DFT results

Q: What does r2SCAN, against HSE06's band edges give for W on Mo's site in Sr3MoO6 in R-3?
A: The defect luminescence band maximum is 1.72 eV and the classical capture barrier is 0.53 eV.